First-principles data

* ordered YTe$_{0.5}$Se$_{0.5}$ (space group P4mm): PBEsol conventional cell volume 102.8 Å³, number of atoms in the cell 4
* gamma-VH2 (space group Fm-3m): PW91 conventional cell volume 74.70 Å³, number of atoms in the cell 12, volume per atom 6.225 Å³
* half-Heusler ZrPtSn: r2SCAN+rVV10 conventional cell volume (12 atoms) 256.9 Å³, volume per atom 21.41 Å³
* CsCl-type CsBr (space group Pm-3m): PBE+D3(BJ) conventional cell volume (2 atoms) 79.88 Å³
* Ag2CdGeTe4 (space group Fmm2): PET-MAD-S 1.6+D3(BJ) (machine-learned potential) conventional cell volume 1015 Å³, number of formula units Z 4
* niobium nickel silicide (NbNiSi) (space group F$\bar{4}$3m): PBE conventional cell volume (Z = 4) 182.1 Å³, volume per atom 15.18 Å³
* molybdenum vanadium sulfide (MoV$_{2}$S$_{6}$) (space group R$\bar{3}$): vdW-DF-cx conventional cell volume (hexagonal axes) 454.4 Å³, number of formula units Z 3
* LaScO3 (space group P-6m2): PET-OMAD-S (machine-learned potential) conventional cell volume 93.16 Å³, number of atoms in the cell 5, volume per atom 18.63 Å³
* Cu$_{2}$Au intermetallic (space group Pnma): r2SCAN conventional cell volume 163.0 Å³, number of formula units Z 4
* InBP$_{2}$ (space group P3m1): LDA conventional cell volume 69.65 Å³, number of atoms in the cell 4
* lithium gold germanide (LiAuGe$_{2}$) (space group P$\bar{6}$m2): SOGGA conventional cell volume (Z = 1) 123.2 Å³, volume per atom 30.80 Å³
* MnSn$_{2}$ intermetallic (space group I4/mcm): r2SCAN conventional cell volume (Z = 4) 252.8 Å³
* MnRhZn6 (space group Fm-3m): r2SCAN conventional cell volume (Z = 4) 436.7 Å³, volume per atom 13.65 Å³
* TiSb$_{2}$Rh$_{9}$ (space group P$\bar{3}$m1): r2SCAN+SOC conventional cell volume 176.8 Å³, number of formula units Z 1
* RbB$_{2}$F$_{7}$ (space group P$\bar{4}$2$_{1}$m): r2SCAN+rVV10 conventional cell volume (Z = 2) 269.4 Å³, volume per atom 13.47 Å³
* Cd2MgS2Se (space group Imm2): PBE conventional cell volume (Z = 2) 313.5 Å³
* TlCdF3 (space group Pm-3m): r2SCAN conventional cell volume (5 atoms) 85.70 Å³
* Hf$_{5}$BN$_{4}$ (space group R$\bar{3}$m): r2SCAN conventional cell volume (hexagonal axes) 362.1 Å³, number of atoms in the cell 30, volume per atom 12.07 Å³
* cubic Rb$_{2}$KCrF$_{6}$: LDA conventional cell volume 634.0 Å³, number of atoms in the cell 40, volume per atom 15.85 Å³
* calcium mercury nitride (Ca$_{2}$HgN) (space group P6$_{3}$/mmc): r2SCAN conventional cell volume 177.1 Å³, number of atoms in the cell 8, volume per atom 22.14 Å³
* Cs2RbMg3H9 (space group R-3m): PBEsol conventional cell volume (hexagonal axes) 701.9 Å³, number of formula units Z 3, volume per atom 15.60 Å³
* AuGaAl intermetallic (space group P4$_{2}$/mmc): r2SCAN conventional cell volume (6 atoms) 109.7 Å³
* Zn$_{6}$TeS$_{5}$ (space group P31m): r2SCAN conventional cell volume 250.8 Å³, number of formula units Z 1
* brownmillerite-type Sr$_{2}$MnGaO$_{5}$: r2SCAN+U conventional cell volume (Z = 4) 480.6 Å³, volume per atom 13.35 Å³